## V<sub>3</sub>ZrBa<sub>4</sub>O<sub>12</sub> (C2, monoclinic)
r2SCAN+U results
largest spin moment within a sphere: 0.74 μB